Calculated properties

TbNiSi2 [Cmcm] was studied in r2SCAN, where its resistivity ρ at 300 K equals 19 uOhm cm.

Within RPA@r2SCAN, ScTa3B4 [Pmm2] is found to have an enthalpy of formation of -0.8 eV/atom.

Within PBEsol, In3Ga5P2As6 [R3m] (shear strain of +3.6% between the [1-100] and [0001] directions) is found to have a lowest optical phonon frequency at Γ (imaginary shown as negative) of 24.88 cm⁻¹.

Within rev-vdW-DF2, MoReS4 [P-6m2] (at 1.5 GPa) is found to have an atomic volume of 17 A^3/atom.

Ga2B4As3N3 [P3m1] was studied in MACE-MPA-0 (machine-learned potential) (remark: without LO-TO splitting), where its highest-frequency Γ mode without LO–TO splitting equals 947 cm⁻¹.

A (11-20) slab of ScAl2 [P6/mmm] (8.9 Å slab) was studied in r2SCAN, where its density of states within about 0.2 eV of the Fermi energy equals 0.537 states/eV per atom.

Y6IrI10 [P-1] was studied in r2SCAN+rVV10, where its average Bader volume per Y atom equals 16.8 Å³, its average Bader volume per Ir atom equals 40.8 Å³ and its average Bader volume per I atom equals 48.1 Å³.

Within r2SCAN, Ce3CuGeS7 [P63] is found to have a magnetic moment of 0.2 μ_B/atom.